Simulation summary

Y7Rh3 (P63mc), Cu at infinite dilution by r²SCAN (remark: it replaces Rh) -> enthalpy of solution at saturation 0.31 eV, misfit volume ΔV 1.7 Å³ per solute atom
monoclinic Al2O3(100) on top of perovskite CaSnO3(010) by r2SCAN+rVV10 -> interface separation energy 2.09 J m⁻², d_min (film–substrate) 1.89 angstrom, interfacial dipole shift 0.298 eV
TlCe2CuS4 (Cmcm) by r²SCAN -> hull distance 1 meV/atom, cohesive energy (E_coh) 4.89 eV per atom, density 5.54 g/cc, formation energy with SOC -1.649 eV per atom
CaY2Ag3 (P-3m1) by r²SCAN -> mean atomic volume 24.1 A^3/atom
KV2O4(IO3)3 (Ima2) by r²SCAN -> density 4.22 g/cc
Cu3GeO4 (Cm) by r²SCAN -> log-log slope of magnetic moment versus volume 0.04, bulk modulus under hydrostatic loading 81.1 GPa
Ti6In2N (I4/mmm), (101) facet, outermost layer Ti, subsurface Ti2In by r²SCAN -> directionally averaged tensile surface stress 1.1 N/m
RuAl(110)/YVO4(110) by r2SCAN+rVV10 (remark: this method failed its lab check) -> work of interfacial separation per unit area 1.04 J m⁻², effective work of adhesion min(W_sep, 2γ_metal) 1.04 J m⁻², θc 128 °
Ba2MgBi2 (Cmc21), hydrogen at an interstitial site (H_i), defect formation energy minimized over growth conditions by r2SCAN+rVV10 with HSE06 band edges -> defect formation energy ΔHD,q (q = +1, EF = EV) 1.03 eV, defect formation energy ΔHD,q (q = -1, EF = EV) 1.55 eV
C54 TiSi2 (Fddd), (111) surface, slab: large by the study of adsorption in BEEF-vdW (on RPBE's structures) -> standard deviation of the hydrogen adsorption energy over the BEEF-vdW ensemble 0.06 eV, standard deviation of the nitrogen adsorption energy over the BEEF-vdW ensemble 0.29 eV, BEEF-vdW ensemble uncertainty in the adsorption energy difference between H and N 0.25 eV
Na2TlSn2Cl7 (Imm2) by r2SCAN+rVV10 shifted to the HSE06 gap -> n(0) 2.03, optical permittivity ε_opt 4.12, real part of the complex refractive index at 589 nm 2.20, Δn (long-wavelength limit) 0.133, birefringence at a wavelength of 589 nm 0.281, E_onset (direct absorption, α = 1/μm) 2.48 eV
MgRuSn4 (I4/mcm), (101) facet, outermost layer Sn, subsurface Ru and, on the other side, outermost layer Sn, subsurface Mg by r²SCAN -> mean specific surface energy 0.98 J m⁻², mean tensile surface stress τ (in-plane average) 1.0 N/m
LaAgIn6 (Cmmm) by r²SCAN -> maximum ρλ over the transport axes 17.0 ×10⁻¹⁶ Ω m²
BaYCuS3 (Cmcm) by r²SCAN (remark: without LO-TO splitting) -> highest phonon wavenumber at q = 0 (without LO–TO splitting) 318 cm-1
PaP2S6 (P42/m) by r2SCAN+rVV10 shifted to the HSE06 gap -> n(0) 2.24, optical permittivity ε_opt 5.00, real part of the complex refractive index at 589 nm 2.36, Δn (long-wavelength limit) 0.159, birefringence at a wavelength of 589 nm 0.148, E_onset (direct absorption, α = 1/μm) 2.34 eV
Sc3AlB (Pm-3m) by r²SCAN -> mean atomic volume 20.0 A^3/atom
Ag2Ta2O3F6 (P212121) by r²SCAN -> ⟨V_Bader⟩(Ag) 19.3 Å^3, ⟨V_Bader⟩(Ta) 8.9 Å^3, ⟨V_Bader⟩(O) 15.1 Å^3, ⟨V_Bader⟩(F) 13.6 Å^3
NbNi4Zn5 (P4/mmm) by r²SCAN -> R(450 nm) 48 %, R(550 nm) 53 %, R(633 nm) 59 %, R(650 nm) 61 %
Ta3CoGa2C (Fd-3m) by r²SCAN -> per-atom electron population of the occupied Ta(5d) states 3.9, occupied Ta 5d band center relative to the Fermi level -3.23 eV, per-atom electron population of the occupied Co(3d) states 7.9, occupied Co 3d band center relative to the Fermi level -1.86 eV, per-atom electron population of the occupied Ga(4s) states 1.0, occupied Ga 4s band center relative to the Fermi level -7.73 eV
Al11O15N (P1) by r2SCANh -> calculated VBM–CBM gap 5.97 eV
amorphous GeTeSe (atomic ratio Ge:Te:Se = 27:28:45) by r2SCAN+rVV10 (remark: a learned potential made the glass; this method failed its lab check; its conductivities tend to be low) -> thermal conductivity (Allen-Feldman, 100 K) 0.117 W/m·K, thermal conductivity (Allen-Feldman, 150 K) 0.123 W/m·K, thermal conductivity (Allen-Feldman, 200 K) 0.126 W/m·K, thermal conductivity (Allen-Feldman, 250 K) 0.128 W/m·K, thermal conductivity (Allen-Feldman, 400 K) 0.129 W/m·K, thermal conductivity (Allen-Feldman, 500 K) 0.130 W/m·K
ZnGa2TeS3 (P1), (001) facet, outermost layer a half-occupied layer of Ga, subsurface 2 S and, on the other side, outermost layer a half-occupied layer of Ga, subsurface Te by r²SCAN -> mean specific surface energy 0.69 J m⁻², depth of empty surface states below the conduction band minimum 0.47 eV, mean tensile surface stress τ (in-plane average) 0.1 N/m
A15 Nb3Al (Pm-3n), Ru substituting for Nb, 1 in 24 by GGA-PBEsol -> substitution energy E_sub -0.80 eV
Ca2STe (R-3m) by MACE-MPA-0 (machine-learned potential) -> mean atomic volume 27.8 A^3/atom
FePt2Cu (R-3m) by r²SCAN -> heat of formation -0.20 eV per atom
NbCo (P2/m) by r²SCAN -> wavenumber of the lowest-lying optical phonon at the Brillouin zone centre (negative if imaginary) 57.59 cm-1
RbGaI2 (R-3m) by r²SCAN -> r2SCAN gap without SOC 3.00 eV
Zr2NbAg (P4/mmm) by r²SCAN -> 11 component of the elastic stiffness tensor in Voigt notation 146 GPa, 12 component of the elastic stiffness tensor in Voigt notation 121 GPa, 13 component of the elastic stiffness tensor in Voigt notation 93.5 GPa, 33 component of the elastic stiffness tensor in Voigt notation 123 GPa, 44 component of the elastic stiffness tensor in Voigt notation 57.1 GPa, 66 component of the elastic stiffness tensor in Voigt notation 37.8 GPa
BaMnGe (P4/nmm) by r²SCAN -> imaginary part of the interband dielectric function at 0.5 eV 6.0, imaginary part of the interband dielectric function at 0.75 eV 6.5, imaginary part of the interband dielectric function at 1 eV 9.3, imaginary part of the interband dielectric function at 1.25 eV 12, imaginary part of the interband dielectric function at 1.5 eV 15, imaginary part of the interband dielectric function at 2 eV 15
C14H12Cl2OS (P1) by r2SCAN+rVV10 -> ⟨V_Bader⟩(C) 10.7 Å^3, ⟨V_Bader⟩(H) 6.3 Å^3, ⟨V_Bader⟩(O) 17.9 Å^3, ⟨V_Bader⟩(S) 16.3 Å^3, ⟨V_Bader⟩(Cl) 29.7 Å^3
YSc3Zn4 (P4/mmm) by r²SCAN -> bulk modulus B 77 GPa
monoclinic La2Si2O7(001) on top of trigonal CaZn2P2(0001) by r2SCAN+rVV10 -> interface separation energy 0.79 J m⁻², d_min (film–substrate) 1.98 angstrom, interfacial dipole shift -1.08 eV